Computed values

## Cu5Au6Ge in Cmmm
r2SCAN results
Drude plasma frequency: 6.51 eV
root-mean-square Fermi velocity: 9.02 ×10⁵ m/s
ρ0λ product: 10.7 ×10⁻¹⁶ Ω m²
ħω_p,min: 6.24 eV
maximum plasma energy ħω_p: 6.72 eV
electrical resistivity times electron mean free path (ρ·λ) for transport along the best axis: 10.3 ×10⁻¹⁶ Ω m²

## IrRu2La6 in C2/m, monoclinic
r2SCAN results
Drude plasma frequency: 2.35 eV
root-mean-square Fermi velocity: 2.75 ×10⁵ m/s
ρ0λ product: 26.7 ×10⁻¹⁶ Ω m²
ħω_p,min: 1.97 eV
maximum plasma energy ħω_p: 2.63 eV
electrical resistivity times electron mean free path (ρ·λ) for transport along the best axis: 23.0 ×10⁻¹⁶ Ω m²

## ScRhIrGa in F-43m
r2SCAN results
Drude plasma frequency: 2.80 eV
root-mean-square Fermi velocity: 6.59 ×10⁵ m/s
ρ0λ product: 44.0 ×10⁻¹⁶ Ω m²

## GaAuY4O in Cmcm, orthorhombic
r2SCAN results
Drude plasma frequency: 0.91 eV
root-mean-square Fermi velocity: 2.58 ×10⁵ m/s
ρ0λ product: 170 ×10⁻¹⁶ Ω m²
ħω_p,min: 0.81 eV
maximum plasma energy ħω_p: 1.05 eV
electrical resistivity times electron mean free path (ρ·λ) for transport along the best axis: 121 ×10⁻¹⁶ Ω m²

## GaAuRhLa2 in P2_1/m, monoclinic
r2SCAN results
Drude plasma frequency: 2.93 eV
root-mean-square Fermi velocity: 3.24 ×10⁵ m/s
ρ0λ product: 20.0 ×10⁻¹⁶ Ω m²
ħω_p,min: 2.42 eV
maximum plasma energy ħω_p: 3.35 eV
electrical resistivity times electron mean free path (ρ·λ) for transport along the best axis: 16.3 ×10⁻¹⁶ Ω m²

## CoSe in Pmmn
r2SCAN+rVV10 results
Drude plasma frequency: 1.60 eV
root-mean-square Fermi velocity: 2.10 ×10⁵ m/s
ρ0λ product: 42.6 ×10⁻¹⁶ Ω m²
ħω_p,min: 1.19 eV
maximum plasma energy ħω_p: 2.03 eV
electrical resistivity times electron mean free path (ρ·λ) for transport along the best axis: 27.8 ×10⁻¹⁶ Ω m²

## Zn3CrHf4 in P4/mmm, tetragonal
r2SCAN results
Drude plasma frequency: 2.75 eV
root-mean-square Fermi velocity: 3.20 ×10⁵ m/s
ρ0λ product: 22.9 ×10⁻¹⁶ Ω m²
ħω_p,min: 1.47 eV
maximum plasma energy ħω_p: 3.21 eV
electrical resistivity times electron mean free path (ρ·λ) for transport along the best axis: 17.3 ×10⁻¹⁶ Ω m²

## Pd4SrAs3 in P4/mmm, tetragonal
r2SCAN results
Drude plasma frequency: 4.66 eV
root-mean-square Fermi velocity: 5.73 ×10⁵ m/s
ρ0λ product: 13.3 ×10⁻¹⁶ Ω m²
ħω_p,min: 4.29 eV
maximum plasma energy ħω_p: 4.83 eV
electrical resistivity times electron mean free path (ρ·λ) for transport along the best axis: 12.5 ×10⁻¹⁶ Ω m²

## Mo2Ti in I4/mmm, tetragonal
r2SCAN results
Drude plasma frequency: 6.10 eV
root-mean-square Fermi velocity: 5.64 ×10⁵ m/s
ρ0λ product: 7.78 ×10⁻¹⁶ Ω m²
ħω_p,min: 4.25 eV
maximum plasma energy ħω_p: 6.84 eV
electrical resistivity times electron mean free path (ρ·λ) for transport along the best axis: 6.21 ×10⁻¹⁶ Ω m²

## BiAu2 in Fd-3m, cubic
r2SCAN results
Drude plasma frequency: 4.46 eV
root-mean-square Fermi velocity: 8.78 ×10⁵ m/s
ρ0λ product: 22.8 ×10⁻¹⁶ Ω m²

## Pd3SrO6 in Cmmm, orthorhombic
r2SCAN results
Drude plasma frequency: 0.35 eV
root-mean-square Fermi velocity: 1.02 ×10⁵ m/s
ρ0λ product: 439 ×10⁻¹⁶ Ω m²
ħω_p,min: 0.28 eV
maximum plasma energy ħω_p: 0.40 eV
electrical resistivity times electron mean free path (ρ·λ) for transport along the best axis: 348 ×10⁻¹⁶ Ω m²

## Ni15FeV4 in P4/mmm, tetragonal
r2SCAN results
Drude plasma frequency: 2.62 eV
root-mean-square Fermi velocity: 1.85 ×10⁵ m/s
ρ0λ product: 17.4 ×10⁻¹⁶ Ω m²
ħω_p,min: 1.80 eV
maximum plasma energy ħω_p: 2.95 eV
electrical resistivity times electron mean free path (ρ·λ) for transport along the best axis: 13.1 ×10⁻¹⁶ Ω m²

## Bi2Ag3Sr in C2/m, monoclinic
r2SCAN+rVV10 results
Drude plasma frequency: 2.76 eV
root-mean-square Fermi velocity: 5.08 ×10⁵ m/s
ρ0λ product: 36.2 ×10⁻¹⁶ Ω m²
ħω_p,min: 1.80 eV
maximum plasma energy ħω_p: 3.81 eV
electrical resistivity times electron mean free path (ρ·λ) for transport along the best axis: 21.3 ×10⁻¹⁶ Ω m²

## Al8V in I4/mmm, tetragonal
r2SCAN results
Drude plasma frequency: 3.67 eV
root-mean-square Fermi velocity: 4.16 ×10⁵ m/s
ρ0λ product: 16.8 ×10⁻¹⁶ Ω m²
ħω_p,min: 3.43 eV
maximum plasma energy ħω_p: 3.78 eV
electrical resistivity times electron mean free path (ρ·λ) for transport along the best axis: 15.7 ×10⁻¹⁶ Ω m²

## Ga2ScY2 in C2/m, monoclinic
r2SCAN results
Drude plasma frequency: 2.01 eV
root-mean-square Fermi velocity: 2.51 ×10⁵ m/s
ρ0λ product: 33.4 ×10⁻¹⁶ Ω m²
ħω_p,min: 1.45 eV
maximum plasma energy ħω_p: 2.64 eV
electrical resistivity times electron mean free path (ρ·λ) for transport along the best axis: 20.8 ×10⁻¹⁶ Ω m²

## NiLa3C4 in C2/m, monoclinic
r2SCAN results
Drude plasma frequency: 3.24 eV
root-mean-square Fermi velocity: 3.52 ×10⁵ m/s
ρ0λ product: 18.2 ×10⁻¹⁶ Ω m²
ħω_p,min: 2.72 eV
maximum plasma energy ħω_p: 3.94 eV
electrical resistivity times electron mean free path (ρ·λ) for transport along the best axis: 13.3 ×10⁻¹⁶ Ω m²

## Ba2IrPtGe in P4/nmm
r2SCAN results
Drude plasma frequency: 2.25 eV
root-mean-square Fermi velocity: 4.44 ×10⁵ m/s
ρ0λ product: 44.2 ×10⁻¹⁶ Ω m²
ħω_p,min: 1.19 eV
maximum plasma energy ħω_p: 2.62 eV
electrical resistivity times electron mean free path (ρ·λ) for transport along the best axis: 32.6 ×10⁻¹⁶ Ω m²

## Ru2Sm3Ge2 in Pbcm, orthorhombic
r2SCAN results
Drude plasma frequency: 1.90 eV
root-mean-square Fermi velocity: 2.99 ×10⁵ m/s
ρ0λ product: 43.9 ×10⁻¹⁶ Ω m²
ħω_p,min: 1.26 eV
maximum plasma energy ħω_p: 2.69 eV
electrical resistivity times electron mean free path (ρ·λ) for transport along the best axis: 24.0 ×10⁻¹⁶ Ω m²

## AgPd2Y in P4/mmm, tetragonal
r2SCAN results
Drude plasma frequency: 2.89 eV
root-mean-square Fermi velocity: 3.14 ×10⁵ m/s
ρ0λ product: 29.2 ×10⁻¹⁶ Ω m²
ħω_p,min: 2.54 eV
maximum plasma energy ħω_p: 3.05 eV
electrical resistivity times electron mean free path (ρ·λ) for transport along the best axis: 27.2 ×10⁻¹⁶ Ω m²

## MnYSi2 in Cmcm, orthorhombic
r2SCAN results
Drude plasma frequency: 2.38 eV
root-mean-square Fermi velocity: 3.59 ×10⁵ m/s
ρ0λ product: 33.8 ×10⁻¹⁶ Ω m²
ħω_p,min: 2.19 eV
maximum plasma energy ħω_p: 2.58 eV
electrical resistivity times electron mean free path (ρ·λ) for transport along the best axis: 29.7 ×10⁻¹⁶ Ω m²

## ZnIr2Ti3 in P-3m1, trigonal
r2SCAN results
Drude plasma frequency: 4.07 eV
root-mean-square Fermi velocity: 3.43 ×10⁵ m/s
ρ0λ product: 10.9 ×10⁻¹⁶ Ω m²
ħω_p,min: 3.17 eV
maximum plasma energy ħω_p: 4.46 eV
electrical resistivity times electron mean free path (ρ·λ) for transport along the best axis: 9.38 ×10⁻¹⁶ Ω m²

## InAuPd2 in Fm-3m, cubic
r2SCAN results
Drude plasma frequency: 7.43 eV
root-mean-square Fermi velocity: 9.97 ×10⁵ m/s
ρ0λ product: 8.96 ×10⁻¹⁶ Ω m²

## Ba2Pd6AuSb in C2/m
r2SCAN results
Drude plasma frequency: 2.55 eV
root-mean-square Fermi velocity: 4.22 ×10⁵ m/s
ρ0λ product: 33.1 ×10⁻¹⁶ Ω m²
ħω_p,min: 2.04 eV
maximum plasma energy ħω_p: 2.77 eV
electrical resistivity times electron mean free path (ρ·λ) for transport along the best axis: 28.1 ×10⁻¹⁶ Ω m²

## Y6C3S2 in C2/m
r2SCAN results
Drude plasma frequency: 2.21 eV
root-mean-square Fermi velocity: 3.53 ×10⁵ m/s
ρ0λ product: 38.7 ×10⁻¹⁶ Ω m²
ħω_p,min: 2.03 eV
maximum plasma energy ħω_p: 2.47 eV
electrical resistivity times electron mean free path (ρ·λ) for transport along the best axis: 30.7 ×10⁻¹⁶ Ω m²

## CaFeNiP2 in I-4m2
r2SCAN results
Drude plasma frequency: 1.95 eV
root-mean-square Fermi velocity: 2.54 ×10⁵ m/s
ρ0λ product: 36.0 ×10⁻¹⁶ Ω m²
ħω_p,min: 1.92 eV
maximum plasma energy ħω_p: 2.02 eV
electrical resistivity times electron mean free path (ρ·λ) for transport along the best axis: 35.7 ×10⁻¹⁶ Ω m²

## Al2Au2CaSr in P-3m1, trigonal
r2SCAN results
Drude plasma frequency: 4.98 eV
root-mean-square Fermi velocity: 6.62 ×10⁵ m/s
ρ0λ product: 14.3 ×10⁻¹⁶ Ω m²
ħω_p,min: 3.01 eV
maximum plasma energy ħω_p: 5.72 eV
electrical resistivity times electron mean free path (ρ·λ) for transport along the best axis: 11.2 ×10⁻¹⁶ Ω m²

## Y3Se2 in R-3m
r2SCAN+rVV10 results
Drude plasma frequency: 2.71 eV
root-mean-square Fermi velocity: 3.97 ×10⁵ m/s
ρ0λ product: 29.8 ×10⁻¹⁶ Ω m²
ħω_p,min: 2.65 eV
maximum plasma energy ħω_p: 2.83 eV
electrical resistivity times electron mean free path (ρ·λ) for transport along the best axis: 29.3 ×10⁻¹⁶ Ω m²

## ZrAlGe in Cmcm
r2SCAN results
Drude plasma frequency: 4.71 eV
root-mean-square Fermi velocity: 6.07 ×10⁵ m/s
ρ0λ product: 14.3 ×10⁻¹⁶ Ω m²
ħω_p,min: 4.21 eV
maximum plasma energy ħω_p: 5.12 eV
electrical resistivity times electron mean free path (ρ·λ) for transport along the best axis: 11.7 ×10⁻¹⁶ Ω m²

## Zr4HfMg2 in Cmmm, orthorhombic
r2SCAN results
Drude plasma frequency: 3.43 eV
root-mean-square Fermi velocity: 3.19 ×10⁵ m/s
ρ0λ product: 15.7 ×10⁻¹⁶ Ω m²
ħω_p,min: 2.28 eV
maximum plasma energy ħω_p: 4.00 eV
electrical resistivity times electron mean free path (ρ·λ) for transport along the best axis: 11.7 ×10⁻¹⁶ Ω m²

## GaPd6La2B in Pmmn, orthorhombic
r2SCAN results
Drude plasma frequency: 2.73 eV
root-mean-square Fermi velocity: 3.51 ×10⁵ m/s
ρ0λ product: 25.3 ×10⁻¹⁶ Ω m²
ħω_p,min: 2.60 eV
maximum plasma energy ħω_p: 2.91 eV
electrical resistivity times electron mean free path (ρ·λ) for transport along the best axis: 23.2 ×10⁻¹⁶ Ω m²

## Nb2LaN4 in Cmcm, orthorhombic
r2SCAN results
Drude plasma frequency: 2.67 eV
root-mean-square Fermi velocity: 4.14 ×10⁵ m/s
ρ0λ product: 31.2 ×10⁻¹⁶ Ω m²
ħω_p,min: 1.22 eV
maximum plasma energy ħω_p: 4.08 eV
electrical resistivity times electron mean free path (ρ·λ) for transport along the best axis: 14.8 ×10⁻¹⁶ Ω m²

## La2ScAg in Imm2
r2SCAN results
Drude plasma frequency: 2.95 eV
root-mean-square Fermi velocity: 2.80 ×10⁵ m/s
ρ0λ product: 17.0 ×10⁻¹⁶ Ω m²
ħω_p,min: 2.55 eV
maximum plasma energy ħω_p: 3.57 eV
electrical resistivity times electron mean free path (ρ·λ) for transport along the best axis: 12.2 ×10⁻¹⁶ Ω m²